tetragonal Ba$_{4}$SbTe$_{2}$Cl (I4/mmm) by DFT-r2SCAN -> volume of the conventional unit cell 681.3 Å³, number of formula units Z 2
trigonal PdPt$_{2}$ (P$\bar{3}$m1) by EAM (force field) -> volume of the conventional unit cell (Z = 1) 44.59 Å³
orthorhombic Pr$_{3}$Os (Pnma) by DFT-r2SCAN -> volume of the conventional unit cell (16 atoms) 487.2 Å³, volume per atom 30.45 Å³
orthorhombic BaMo$_{2}$O$_{4}$ (Cmcm) by DFT-HSE06 -> volume of the conventional unit cell (Z = 4) 343.2 Å³